Computed values

crystal & symmetry & theory & net spin moment [Bohr magnetons per atom] \\
\hline
LaO$_{2}$H & Pca2$_{1}$, No. 29 & DFT-HSE06 & 0.00 \\
CoTiSi & Pnma, No. 62 & DFT-PBE & 0.00 \\